Calculated properties

Crystal & Symmetry & Theory & g(EF) [per eV per atom] \\
\hline
tetragonal CaPd₂GaGe & No. 129 & r2SCAN & 0.52 \\
orthorhombic Sr₄Pd₃Ga & No. 25 & r2SCAN & 0.38 \\
orthorhombic Sc₃Al₄ & No. 71 & r2SCAN & 0.51 \\
monoclinic Rh₆Pt & No. 12 & r2SCAN & 1.31 \\
tetragonal AgAuAl & No. 107 & r2SCAN & 0.23 \\
cubic VMnFeIr & No. 216 & r2SCAN & 0.40 \\
orthorhombic TlMnTiS₃ & No. 63 & r2SCAN & 0.28 \\
tetragonal MnPt₅Zn₂ & No. 139 & r2SCAN & 0.59 \\
monoclinic Mg₃IrSi₃ & No. 12 & r2SCAN & 0.27 \\
hexagonal BaPd₆Si₄ & No. 187 & r2SCAN & 0.35 \\
orthorhombic Y₂NbRu₂ & No. 71 & r2SCAN & 0.76 \\
Fe3Zn10 & Fmm2 & r2SCAN & 0.32 \\
Hf3Ni8Cu & R3m & r2SCAN & 0.73 \\
tetragonal Ta₅WMo₄ & No. 123 & r2SCAN & 0.64 \\
tetragonal ScZrFeNi & No. 99 & r2SCAN & 0.56 \\
tetragonal Sc₂Ir₅P₂ & No. 123 & r2SCAN & 0.33 \\
V6CoAl & Pm-3 & r2SCAN & 1.06 \\
monoclinic Y₂CrNiSi₂C & No. 8 & r2SCAN & 0.44 \\
Y2Rh4Ga3Al & P-4m2 & r2SCAN & 0.46 \\
monoclinic TlNiS & No. 14 & r2SCAN+rVV10 & 0.051 \\
orthorhombic V₄Mo₃Rh & No. 47 & r2SCAN & 0.64 \\
tetragonal Ti₄VH₁₀ & No. 87 & r2SCAN & 0.42 \\
tetragonal Sr₂FeZrO₆ & No. 123 & r2SCAN+U & 0.062 \\
SrCaSn2 & Pmc21 & r2SCAN & 0.38 \\
orthorhombic Mg₂RuRhAs₂ & No. 72 & r2SCAN & 0.43 \\
tetragonal LaMg₄Zn₂ & No. 136 & r2SCAN & 0.46 \\
hexagonal Zr₃Nb₂Sn₃ & No. 193 & r2SCAN & 0.66 \\
tetragonal PaRuPH & No. 129 & r2SCAN & 0.55 \\
hexagonal DyPtSn & No. 189 & r2SCAN & 0.29 \\
hexagonal LaPt₂Au₃ & No. 191 & r2SCAN & 0.22 \\
UCuAsN & P4/nmm & r2SCAN & 0.39 \\
Ba2MgReN4 & P21/m & r2SCAN & 0.45 \\